Computed values

A15 V3Si [Pm-3n] was studied in PBE0, where its unit-cell volume (8 atoms) equals 101.2 Å³ and its volume per atom equals 12.65 Å³. Within r2SCANh, BaZn(CO₃)₂ [P2₁/m, #11] is found to have a volume of the conventional unit cell (Z = 2) of 239.6 Å³. Within r2SCAN+rVV10, Ba3O2Te [Immm] is found to have a unit cell volume of 340.9 Å³ and a number of formula units Z of 2. coesite (SiO₂) [C2/c, #15] was studied in HSE06, where its volume of the conventional unit cell equals 556.1 Å³ and its number of atoms in the cell equals 48.